First-principles data

- tetragonal LiIrSn4 [#140]: DFT (PBE) volume of the conventional unit cell 514.6 Å³, number of formula units Z 4
- tetragonal BaCaBiF [#129]: DFT-LDA conventional cell volume (8 atoms) 226.7 Å³
- orthorhombic TaNbO5 [#63]: DFT (PBE) unit-cell volume 536.6 Å³, number of atoms in the cell 28, volume per atom 19.16 Å³
- tetragonal CdSnO2 [#123]: PET-OMat-S (machine-learned potential) volume of the conventional unit cell (Z = 1) 60.54 Å³
- rhombohedral YInSSe [#160]: optB88-vdW conventional cell volume (hexagonal axes) 333.7 Å³, number of formula units Z 3
- monoclinic Sc3Al2N5 [#12]: r2SCAN meta-GGA unit cell volume 204.9 Å³, number of formula units Z 2
- orthorhombic LaY2O4 [#63]: MACE-MPA-0 (machine-learned potential) cell volume V 424.0 Å³, number of atoms in the cell 28
- tetragonal HgBe4Te5 [#119]: r2SCAN meta-GGA conventional cell volume (20 atoms) 498.2 Å³